{"compound": "orthorhombic HfCrScO5", "space_group": "Cmc2_1, #36", "method": "DFT-PBE", "formation energy from the elements [eV atom⁻¹]": -2.96}
{"compound": "monoclinic C2NS2Br3", "space_group": "P2_1/m, #11", "method": "r2SCAN+D4", "formation energy from the elements [eV atom⁻¹]": 0.26}
{"compound": "cubic Rh3Ru4Sc9", "space_group": "Pm-3m, #221", "method": "DFT-r2SCAN", "formation energy from the elements [eV atom⁻¹]": -0.68}
{"compound": "rhombohedral MoSeTe", "space_group": "R3m, #160", "method": "PBE+D3(BJ)", "formation energy from the elements [eV atom⁻¹]": -0.45}